- SrAg5 (space group P6/mmm, No. 191): DFT-r2SCAN states at the Fermi level 0.38 per eV per atom
- CuAl (space group Cmcm, No. 63): DFT-r2SCAN states at the Fermi level 0.24 per eV per atom